First-principles data

Compound  Space group  System  Functional  Remark  Result  experiment
rubidium molybdenum chloride RbMoCl3  C2/c, No. 15  -  r2SCAN+U+rVV10  -  total magnetic moment per atom 0.00 μB/atom  -
PaSbTe  P4/nmm, No. 129  no spin  r2SCAN+rVV10  -  formation energy -0.79 eV per atom  -
MoSSe  P-3m1, No. 164  nanosheet, 1 layer  PBE+D3(BJ)  -  cleavage energy Ecl 0.54 J m-2  -
BAsO3  R3, No. 146  -  DFT-r2SCAN  -  total magnetic moment per atom 0.00 μB/atom  -
Al4TeSeP2  Fmm2, No. 42  at 1.5 GPa  DFT (LDA)  -  volume per atom 19.9 A^3/atom  -
intermetallic Fe2MnGa  P4/mmm, No. 123  no spin  DFT-r2SCAN  -  volume per atom 10.9 A^3/atom  -
intermetallic PdHgPb  I4/mmm, No. 139  -  DFT-r2SCAN  -  formation energy -0.21 eV per atom  -
magnesium nickel arsenide MgNiAs  Pnma, No. 62  temperature: 1200  PET-MAD  -  mean αL (300–1200 K) from uMLIP molecular dynamics 25.7 10⁻⁶/K; axial CTE anisotropy α_max − α_min (300–1200 K, universal MLIP MD) 22.0 10⁻⁶/K  -
gadolinium molybdenum oxide Gd5Mo2O12  C2/m, No. 12  -  DFT-PBE  -  density 7.36 g cm⁻³; E_hull (compound itself excluded from the hull) -42 meV/atom; cohesive energy Ec 6.62 eV per atom  -
TlIrCl6  F-43m  -  DFT-r2SCAN  -  maximum on-site magnetic moment 0.87 μB; saturation magnetic polarisation Js 0.10 T; absolute DOS spin polarization at EF 100 %; magnetic energy difference ΔE = E_other − EFM (lowest-energy other order) 7 meV per magnetic atom  -
lithium yttrium selenide LiYSe  R-3m, No. 166  -  DFT-r2SCAN  the magnetic order is undecided  maximum on-site magnetic moment 0.29 μB; saturation magnetic polarisation Js 0.14 T; absolute DOS spin polarization at EF 76 %; magnetic energy difference ΔE = E_other − EFM (lowest-energy other order) 0.0 meV per magnetic atom  -
rubidium yttrium telluride RbYTe2  P6_3/mmc, No. 194  -  DFT-r2SCAN  -  volume per atom 37.6 A^3/atom  -
intermetallic TaMnFe  Imma, No. 74  -  DFT-r2SCAN  -  volume per atom 13.6 A^3/atom  -
SrZn2O3  Immm  -  DFT-HSE06  -  calculated minimum vertical gap between the valence and conduction bands 3.65 eV  -
CdI2-type hafnium diselenide  -  -  r2SCAN+D4  -  density 7.24 g cm⁻³; E_hull (compound itself excluded from the hull) -222 meV/atom  density = 7.46 g/cm³
ordered InAs0.5Sb0.5  P3m1, No. 156  -  PET-OMat-S+D3(BJ) (machine-learned potential)  -  formation energy -0.08 eV per atom  -